Simulation summary

According to r2SCAN+rVV10, K7Pt4(CN)16·6H2O (space group P-1) has a shear modulus μ of 9.7 GPa, a tensile modulus of 25.4 GPa, a Poisson ratio (ν) of 0.32, a ρ of 3.01 g/cc, an incompressibility K of 22.4 GPa and a universal anisotropy index A^U of 0.84.
At the DFT (r2SCAN) level, hexagonal Sc₃Rh₂In₄ (space group P6̄, #174) shows an interband part of Im ε(ω) at a photon energy of 0.5 eV of 63, an interband part of Im ε(ω) at a photon energy of 0.75 eV of 25, an interband part of Im ε(ω) at a photon energy of 1 eV of 22, an interband part of Im ε(ω) at a photon energy of 1.25 eV of 25, an interband part of Im ε(ω) at a photon energy of 1.5 eV of 23 and an interband part of Im ε(ω) at a photon energy of 2 eV of 20.
At the DFT (r2SCAN) level, tetragonal La₂TaRh₃Ge₄ (space group P4̄m2, #115) shows an ω_p of 3.32 eV, an rms band velocity at the Fermi level of 3.49 ×10⁵ m/s, a resistivity–mean free path product (ρλ) of 18.2 ×10⁻¹⁶ Ω m², a minimum plasma frequency of 1.96 eV, a maximum plasma frequency of 3.82 eV and an electrical resistivity times electron mean free path (ρ·λ) for transport along the best axis of 14.9 ×10⁻¹⁶ Ω m².
At the r2SCAN with HSE06 band edges level, a Mn-on-Zn substitution (MnZn) in cubic ordered Cd₀.₇₅Zn₀.₂₅S (space group P4̄3m, #215) shows an E_ZPL (electron capture, initial charge +1) of 2.13 eV, a relaxation energy for electron capture in charge state +1 of 0.36 eV, an average phonon energy for electron capture in charge state +1 of 33 meV and a luminescence band maximum for radiative capture of an electron by the defect with charge +1 of 1.76 eV.
At the DFT (r2SCAN) level, Sc2TcAl (space group Fm-3m) shows a formation enthalpy of -0.40 eV per atom.
At the r2SCAN + spin-orbit coupling level, monoclinic Pb₆S₅ (space group C2/m, #12) (remark: The undoped crystal's own electrons and holes change the coefficient by 10 μV/K or more up to 10²⁰ per cm³ at 300 K, up to 10²⁰ at 600 K and up to 10²¹ at 900 K, and the second set's often at heavier doping and lower temperature too. Those values, of which some even have their sign reversed, hang on the overlap, and on giving electrons and holes the same relaxation time. r2SCAN can close a real gap. HSE06 gives these bands no gap) shows a S_undoped(300 K) with DOS scattering of 15 μV K⁻¹, a S_undoped(600 K) with DOS scattering of 20 μV K⁻¹ and a S_undoped(900 K) with DOS scattering of 22 μV K⁻¹.
At the DFT (r2SCAN) level, hexagonal Hf₂AgZn₆ (space group P6/mmm, #191) shows a cell volume per atom of 16.2 Å^3/atom.
According to DFT (r2SCAN), hexagonal Zr₅Zn₄ (space group P6₃/mcm, #193) has a net spin moment of 0.00 μ_B/atom.
At the r2SCAN+rVV10 level, the (001) face of tetragonal Sr₂Ca₂As₂O (space group I4/mmm, #139) (Sr-terminated, with As beneath) shows a perpendicular relaxation of the outermost strontium atoms away from the slab's central plane of -0.06 Å.
According to hybrid DFT (HSE06), cubic ordered AcGa₀.₅Al₀.₅O₃ (space group Fm3̄m, #225) has a calculated minimum vertical gap between the valence and conduction bands of 5.58 eV, a calculated E_g (with SOC) of 5.43 eV and a calculated lowest direct energy gap with spin–orbit effects of 5.43 eV.
At the DFT (r2SCAN) level, the (001) face of orthorhombic ordered CdTe₀.₇₅Se₀.₂₅ (space group Pmm2, #25) shows a specific surface energy of 0.37 J/m².
At the hybrid DFT (HSE06) level, U2ClF6 (space group C2/m) shows a maximum absolute site-projected moment within U spheres of 2.12 Bohr magnetons.
At the DFT (r2SCAN) level, tetragonal Pt₂TaGa (space group P4/mmm, #123) shows an asymmetry parameter of the electric field gradient at Ta of 0.00, an EFG V_zz (Ga) of -2.66 ×10²¹ V/m² and an asymmetry parameter of the electric field gradient at Ga of 0.00.
At the AMSET (r2SCAN's bands fitted to HSE06's, with spin-orbit coupling) level, tetragonal Ca₄SbBr₅ (space group I4₁/amd, #141) (temperature: 300, bands: hse06, carriers: holes, doping: 19) shows a Fröhlich scattering fraction for holes in the impurity-free crystal at 300 K of 98 % and a Seebeck coefficient calculated with AMSET at 300 K and a hole concentration of 10¹⁹ cm⁻³ of 288 μV K⁻¹.
At the MACE-MPA-0 (machine-learned potential) level, Hf6Zr2N (space group Fm-3m) shows a bulk modulus of 112 GPa.
According to r2SCAN+rVV10, monoclinic LiGaBr₄ (lithium tetrabromogallate) (space group P2₁/c, #14) has a cell volume per atom of 27.9 Å^3/atom.
At the r2SCAN + spin-orbit coupling level, electrons in tetragonal La₂Zr₂O₅S₂ (space group I4/mmm, #139) shows a S (900 K, doping 1e+18 cm⁻³) of -604 μV K⁻¹, a S (900 K, doping 1e+19 cm⁻³) of -406 μV K⁻¹, a S (900 K, doping 1e+20 cm⁻³) of -215 μV K⁻¹ and a S (900 K, doping 1e+21 cm⁻³) of -89 μV K⁻¹.
According to r2SCAN+rVV10, rhombohedral KErTe₂(101̄4) with a palmierite-type Sr₃V₂O₈(011̄2) overlayer has an ideal work of separation of 0.65 J/m², a shortest interatomic distance across the interface of 2.17 Å and an interface dipole potential of -1.09 eV.
According to DFT (LDA), tetragonal Co₂Ag₃Al₃ (space group P4/mmm, #123) has a net spin moment of 0.07 μ_B/atom.
According to r2SCAN + spin-orbit coupling, holes in rhombohedral Ag₆MgF₈ (space group R3̄, #148) (remark: The undoped crystal's own electrons and holes change the coefficient by 10 μV/K or more up to 10¹⁸ per cm³ at 600 K and up to 10²⁰ at 900 K, and the second set's often at heavier doping and lower temperature too. Those values, of which some even have their sign reversed, hang on the gap, and on giving electrons and holes the same relaxation time. r2SCAN usually makes a gap too narrow. HSE06 gives these bands a gap of 2.28 eV; The holes are so heavy that they may hop rather than move in bands, which the calculation assumes) has a max. power factor/τ (T = 300 K) of 4.1 ×10¹⁰ W/(m K² s), a max. power factor/τ (T = 600 K) of 4.0 ×10¹⁰ W/(m K² s) and a max. power factor/τ (T = 900 K) of 3.8 ×10¹⁰ W/(m K² s).
At the DFT (r2SCAN) level, tetragonal Hf₄RhIr₃ (space group I4/mmm, #139) shows a stiffness matrix element C11 of 259 GPa, a stiffness matrix element C12 of 136 GPa, a stiffness matrix element C13 of 169 GPa, a stiffness matrix element C33 of 239 GPa, a stiffness matrix element C44 of 54.9 GPa and a stiffness matrix element C66 of 13.6 GPa.
According to DFT (r2SCAN), tetragonal Sr₂CoPtN (space group P4/mmm, #123) has a spectral reflectance R(λ) at 450 nm of 44 %, a spectral reflectance R(λ) at 550 nm of 47 %, a spectral reflectance R(λ) at 633 nm of 48 % and a spectral reflectance R(λ) at 650 nm of 48 %.
According to r2SCAN+rVV10 with HSE06 band edges, a film of rhombohedral Ti₂O₃(011̄2) on triclinic HfZrO₄(001) [baddeleyite (001)] (remark: this method failed a lab check: a barrier's change between two metals on one substrate) has an electron Schottky barrier of 0.69 eV and a hole Schottky barrier of 4.68 eV.
According to HISS+SOC, tetragonal WP (tungsten phosphide) (space group I4₁md, #109) has an electronic density of states near the Fermi level (within about 0.2 eV) of 0.389 states/eV per atom and a Fermi velocity averaged over the Fermi surface of 5.972 10⁵ m/s.